r2SCAN+U+rVV10 run on NH₄Fe(SO₄)₂ in R3 finished: electric field gradient (EFG) Vzz at nitrogen nuclei = 0.69 ×10²¹ V/m², N quadrupolar asymmetry parameter ηQ = 0.00, modulus of the nitrogen nuclear quadrupole coupling e²Qq/h = 0.343 MHz, highest-frequency N NQR line = 0.257 MHz, electric field gradient (EFG) Vzz at iron nuclei = -0.43 ×10²¹ V/m², Fe quadrupolar asymmetry parameter ηQ = 0.15
r2SCAN run on YMg₆Zr in P4/mmm finished: electric field gradient (EFG) Vzz at yttrium nuclei = 1.12 ×10²¹ V/m², Y quadrupolar asymmetry parameter ηQ = 0.00, electric field gradient (EFG) Vzz at zirconium nuclei = -3.57 ×10²¹ V/m², Zr quadrupolar asymmetry parameter ηQ = 0.00, modulus of the zirconium nuclear quadrupole coupling e²Qq/h = 15.2 MHz, highest-frequency Zr NQR line = 4.56 MHz
r2SCAN+U run on Cu₂Ti₃Nb(PO₄)₆ in R3 finished: electric field gradient (EFG) Vzz at niobium nuclei = -1.65 ×10²¹ V/m², Nb quadrupolar asymmetry parameter ηQ = 0.00, modulus of the niobium nuclear quadrupole coupling e²Qq/h = 12.7 MHz, highest-frequency Nb NQR line = 2.12 MHz
r2SCAN+U run on BiMnSbO₆ in P-31c finished: electric field gradient (EFG) Vzz at oxygen nuclei = -9.23 ×10²¹ V/m², O quadrupolar asymmetry parameter ηQ = 0.23, modulus of the oxygen nuclear quadrupole coupling e²Qq/h = 5.72 MHz, highest-frequency O NQR line = 1.70 MHz
r2SCAN run on MgRh2CuB in P4/mmm finished: electric field gradient (EFG) Vzz at copper nuclei = -0.51 ×10²¹ V/m², Cu quadrupolar asymmetry parameter ηQ = 0.00, modulus of the copper nuclear quadrupole coupling e²Qq/h = 2.70 MHz, highest-frequency Cu NQR line = 1.35 MHz, electric field gradient (EFG) Vzz at boron nuclei = 0.62 ×10²¹ V/m², B quadrupolar asymmetry parameter ηQ = 0.00
r2SCAN run on LiCu₃MnS₄ in P-43m finished: electric field gradient (EFG) Vzz at lithium nuclei = 0.00 ×10²¹ V/m², electric field gradient (EFG) Vzz at copper nuclei = -2.09 ×10²¹ V/m², Cu quadrupolar asymmetry parameter ηQ = 0.00, modulus of the copper nuclear quadrupole coupling e²Qq/h = 11.1 MHz, highest-frequency Cu NQR line = 5.56 MHz, electric field gradient (EFG) Vzz at manganese nuclei = 0.00 ×10²¹ V/m²
r2SCAN+rVV10 run on InSbS₃ in Pnma finished: electric field gradient (EFG) Vzz at indium nuclei = 3.35 ×10²¹ V/m², In quadrupolar asymmetry parameter ηQ = 0.70, modulus of the indium nuclear quadrupole coupling e²Qq/h = 62.5 MHz, highest-frequency In NQR line = 10.0 MHz, electric field gradient (EFG) Vzz at antimony nuclei = -20.7 ×10²¹ V/m², Sb quadrupolar asymmetry parameter ηQ = 0.19
r2SCAN run on UZrS₃ in Pnma finished: electric field gradient (EFG) Vzz at zirconium nuclei = -4.50 ×10²¹ V/m², Zr quadrupolar asymmetry parameter ηQ = 0.48, modulus of the zirconium nuclear quadrupole coupling e²Qq/h = 19.1 MHz, highest-frequency Zr NQR line = 5.51 MHz
r2SCAN run on MnAgZn₂ in P4/mmm finished: electric field gradient (EFG) Vzz at manganese nuclei = -0.06 ×10²¹ V/m², Mn quadrupolar asymmetry parameter ηQ = 0.00, modulus of the manganese nuclear quadrupole coupling e²Qq/h = 0.492 MHz, highest-frequency Mn NQR line = 0.148 MHz, electric field gradient (EFG) Vzz at silver nuclei = 2.79 ×10²¹ V/m², Ag quadrupolar asymmetry parameter ηQ = 0.00
r2SCAN run on LaWO₄Br in C2/m finished: electric field gradient (EFG) Vzz at bromine nuclei = 6.64 ×10²¹ V/m², Br quadrupolar asymmetry parameter ηQ = 0.21, modulus of the bromine nuclear quadrupole coupling e²Qq/h = 49.6 MHz, highest-frequency Br NQR line = 25.0 MHz
r2SCAN run on Ta12W in R-3m finished: electric field gradient (EFG) Vzz at tungsten nuclei = 17.3 ×10²¹ V/m², W quadrupolar asymmetry parameter ηQ = 0.00
r2SCAN+rVV10 run on C₆H₇NO₆S₂ in P-1 finished: electric field gradient (EFG) Vzz at nitrogen nuclei = -10.9 ×10²¹ V/m², N quadrupolar asymmetry parameter ηQ = 0.54, modulus of the nitrogen nuclear quadrupole coupling e²Qq/h = 5.37 MHz, highest-frequency N NQR line = 4.75 MHz
r2SCAN run on Sc₆BiSb₃As₂ in C2/m finished: electric field gradient (EFG) Vzz at bismuth nuclei = 5.79 ×10²¹ V/m², Bi quadrupolar asymmetry parameter ηQ = 0.51, modulus of the bismuth nuclear quadrupole coupling e²Qq/h = 59.0 MHz, highest-frequency Bi NQR line = 9.63 MHz, electric field gradient (EFG) Vzz at arsenic nuclei = -1.16 ×10²¹ V/m², As quadrupolar asymmetry parameter ηQ = 0.35
r2SCAN+U run on NpCl₃ in P6₃/m finished: electric field gradient (EFG) Vzz at chlorine nuclei = -4.76 ×10²¹ V/m², Cl quadrupolar asymmetry parameter ηQ = 0.53, modulus of the chlorine nuclear quadrupole coupling e²Qq/h = 9.39 MHz, highest-frequency Cl NQR line = 4.91 MHz
r2SCAN run on YRh₂Pt₃ in Cmmm finished: electric field gradient (EFG) Vzz at yttrium nuclei = 9.56 ×10²¹ V/m², Y quadrupolar asymmetry parameter ηQ = 0.11, electric field gradient (EFG) Vzz at rhodium nuclei = 1.61 ×10²¹ V/m²
r2SCAN+rVV10 run on KAcTiS4 in P21/m finished: electric field gradient (EFG) Vzz at titanium nuclei = -3.44 ×10²¹ V/m², Ti quadrupolar asymmetry parameter ηQ = 0.10, modulus of the titanium nuclear quadrupole coupling e²Qq/h = 20.6 MHz, highest-frequency Ti NQR line = 4.40 MHz
r2SCAN run on Sr₂YPdO₆ in P2₁/c finished: electric field gradient (EFG) Vzz at strontium nuclei = -4.17 ×10²¹ V/m², Sr quadrupolar asymmetry parameter ηQ = 0.58, modulus of the strontium nuclear quadrupole coupling e²Qq/h = 30.8 MHz, highest-frequency Sr NQR line = 4.98 MHz, electric field gradient (EFG) Vzz at yttrium nuclei = 0.80 ×10²¹ V/m², Y quadrupolar asymmetry parameter ηQ = 0.83
r2SCAN run on Y₂RhZn in P4/mmm finished: electric field gradient (EFG) Vzz at yttrium nuclei = -0.42 ×10²¹ V/m², electric field gradient (EFG) Vzz at rhodium nuclei = -1.57 ×10²¹ V/m², Rh quadrupolar asymmetry parameter ηQ = 0.03, electric field gradient (EFG) Vzz at zinc nuclei = 1.41 ×10²¹ V/m², Zn quadrupolar asymmetry parameter ηQ = 0.00
r2SCAN run on Ca2InRh3O8 in R3m finished: electric field gradient (EFG) Vzz at indium nuclei = 7.21 ×10²¹ V/m², In quadrupolar asymmetry parameter ηQ = 0.00, modulus of the indium nuclear quadrupole coupling e²Qq/h = 135 MHz, highest-frequency In NQR line = 22.4 MHz, electric field gradient (EFG) Vzz at rhodium nuclei = 8.54 ×10²¹ V/m², Rh quadrupolar asymmetry parameter ηQ = 0.32
r2SCAN+rVV10 run on C14H11ClN2O4S in P21 finished: electric field gradient (EFG) Vzz at sulfur nuclei = 2.90 ×10²¹ V/m², S quadrupolar asymmetry parameter ηQ = 0.48, modulus of the sulfur nuclear quadrupole coupling e²Qq/h = 4.86 MHz, highest-frequency S NQR line = 2.52 MHz, electric field gradient (EFG) Vzz at chlorine nuclei = 35.9 ×10²¹ V/m², Cl quadrupolar asymmetry parameter ηQ = 0.13
r2SCAN run on Y₂Ni₃CuAl₄ in P-4m2 finished: electric field gradient (EFG) Vzz at yttrium nuclei = 3.56 ×10²¹ V/m², Y quadrupolar asymmetry parameter ηQ = 0.18, electric field gradient (EFG) Vzz at copper nuclei = 1.61 ×10²¹ V/m², Cu quadrupolar asymmetry parameter ηQ = 0.00, modulus of the copper nuclear quadrupole coupling e²Qq/h = 8.58 MHz, highest-frequency Cu NQR line = 4.29 MHz
r2SCAN+rVV10 run on Ra₂CuO₂Br in R-3m finished: electric field gradient (EFG) Vzz at oxygen nuclei = 5.88 ×10²¹ V/m², O quadrupolar asymmetry parameter ηQ = 0.00, modulus of the oxygen nuclear quadrupole coupling e²Qq/h = 3.64 MHz, highest-frequency O NQR line = 1.09 MHz, electric field gradient (EFG) Vzz at bromine nuclei = 1.53 ×10²¹ V/m², Br quadrupolar asymmetry parameter ηQ = 0.00
r2SCAN+rVV10 run on Cs4CdSb2Cl12 in R-3m finished: electric field gradient (EFG) Vzz at cadmium nuclei = -0.72 ×10²¹ V/m², Cd quadrupolar asymmetry parameter ηQ = 0.00, electric field gradient (EFG) Vzz at antimony nuclei = -7.56 ×10²¹ V/m², Sb quadrupolar asymmetry parameter ηQ = 0.00, modulus of the antimony nuclear quadrupole coupling e²Qq/h = 99.3 MHz, highest-frequency Sb NQR line = 29.8 MHz
r2SCAN+rVV10 run on CsLa2CuSeS3 in Cmcm finished: electric field gradient (EFG) Vzz at cesium nuclei = -4.75 ×10²¹ V/m², Cs quadrupolar asymmetry parameter ηQ = 0.33, modulus of the cesium nuclear quadrupole coupling e²Qq/h = 0.394 MHz, highest-frequency Cs NQR line = 0.084 MHz, electric field gradient (EFG) Vzz at lanthanum nuclei = 2.70 ×10²¹ V/m², La quadrupolar asymmetry parameter ηQ = 0.18